Calculated properties

r2SCAN gives Ti5NbC2As2 (space group Amm2) a volume of the unit cell (20 atoms) of 277.6 Å³. GAM predicts that In3BSbAs3 (space group R3m) has a unit-cell volume (hexagonal axes, 24 atoms) of 664.7 Å³. HSE06 gives TaGe2 (space group P4/nmm) a unit-cell volume (6 atoms) of 100.9 Å³. r2SCAN predicts that InHf4N3 (space group R3m) has a cell volume (hexagonal axes, Z = 3) of 339.4 Å³. optB88-vdW predicts that TeBr3 (space group Cm) has a cell volume V of 552.2 Å³ and a number of atoms in the cell of 16. r2SCAN+U predicts that Mg2TaMoO6 (space group R3) has a unit cell volume (hexagonal axes, Z = 3) of 333.0 Å³. rigid-ion Morse (force field) gives BaSr3Zr4O12 (space group P-42m) a unit cell volume (20 atoms) of 286.5 Å³. PBEsol predicts that magnesium fluorozirconate (space group C2/m) has a unit cell volume of 254.8 Å³, a number of atoms in the cell of 16 and a volume per atom of 15.92 Å³.